r2SCAN predicts that the (001) surface of CuNb2O6 (Pbcn) (ending in O over O and O) has a computed band gap energy at the crystal face of 1.41 eV.